First-principles data

Within BEEF-vdW, Cu2 Se1 Te2 Ti1 (Cmc21) (-1.5% [010] uniaxial strain) (remark: doubtful: the cells may be in different spin or electronic states, so their differences needn't come from the stated change) is found to have a total energy per atom referenced to zero strain of 2.262 meV per atom and a uniaxial stress (tension positive) of -0.550 GPa.

Bi2Cu5B4O14 (P-1) was studied in r²SCAN, where its DOS effective mass md* of the conduction band equals 8.9 mₑ, its effective density of states at the conduction band edge at 300 K equals 6.6e+20 cm^-3, its spacing of the two lowest conduction bands in the spin channel of the CBM equals 0.09 eV, its exchange splitting between the conduction band minima of the two spin channels equals 0.04 eV, its mh equals 5.8 mₑ and its valence-band density-of-states effective mass equals 9.1 mₑ.

Within r²SCAN, Ag1 Co1 Y1 (Cmcm) is found to have a bulk elastic modulus of 73 GPa.

Within r²SCAN, In1 Pt1 Ru1 Zr1 (I-4m2) is found to have a Ru–In nearest-neighbor distance of 2.84 Å, a Zr–Pt nearest-neighbor distance of 2.84 Å and a Zr–Ru nearest-neighbor distance of 2.84 Å.

AgTaSe3 (Cmcm) was studied in r²SCAN, where its mean Bader charge on silver atoms equals 0.36 e, its mean Bader charge on tantalum atoms equals 1.83 e and its mean Bader charge on selenium atoms equals -0.73 e.

glassy Al0.51Si0.29B0.2O1.388N0.172 was studied in r2SCAN+rVV10 (remark: a learned potential made the glass), where its density equals 2.628 g cm⁻³, its elastic modulus equals 105.740 GPa, its mean cationic coordination number ⟨CN⟩ equals 3.962, its average bond length equals 1.694 Å and its per-atom formation energy equals -2.734 eV atom⁻¹.

Ge1 Na2 Se4 Zn1 (I-4) was studied in r2SCAN+rVV10, where its average QTAIM atomic volume of Na equals 10.7 Å3, its average QTAIM atomic volume of Zn equals 14.7 Å3, its average QTAIM atomic volume of Ge equals 15.5 Å3 and its average QTAIM atomic volume of Se equals 38.4 Å3.

Within r2SCAN+rVV10, Rb2 Se6 Y2 Zr1 (C2/m) is found to have a mean Bader charge on rubidium atoms of 0.81 e, a mean Bader charge on yttrium atoms of 1.96 e, a mean Bader charge on zirconium atoms of 2.10 e and a mean Bader charge on selenium atoms of -1.27 e.

Mobile electrons in hexagonal CaAl2O4 was studied in HSE06 + SOC, where its thermopower S with 1e+18 carriers/cm³ at 900 K equals -531 μV/K, its thermopower S with 1e+19 carriers/cm³ at 900 K equals -334 μV/K and its thermopower S with 1e+20 carriers/cm³ at 900 K equals -153 μV/K.

In2 S5 Sn1 (P1) was studied in r2SCAN+rVV10, where its effective mass of electrons equals 0.30 mₑ.

Cu6 O8 Sn1 (Fm-3m) was studied in r2SCAN+U, where its number of electrons in occupied 2p states per O atom equals 5.1 and its normalized first moment of the occupied O 2p projected density of states about the VBM equals -3.93 eV.

the F1 H2 K2 Rb1 (0 0 1) surface (I4/mmm) (8.4 Å thick film) was studied in HSE06+BSE, where its EB of the lowest-lying direct exciton equals 1.860 eV and its energy of the first bright exciton equals 2.297 eV.